{"compound": "Sc4Zr2Al2SiC", "space_group": "I4/mmm", "method": "PET-OMAD-S (machine-learned potential)", "cell volume (Z = 2) [Å³]": 408.9}
{"compound": "monoclinic Ag3Cd2PuO6", "space_group": "C2/m", "method": "r2SCAN", "cell volume [Å³]": 380.4, "number of formula units Z": 2}
{"compound": "trigonal ordered In0.5Ga0.25Al0.25N", "space_group": "P3m1", "method": "PBEsol", "cell volume [Å³]": 210.5, "number of atoms in the cell": 16}
{"compound": "C14 NbFe2", "method": "r2SCAN", "cell volume (Z = 4) [Å³]": 164.6}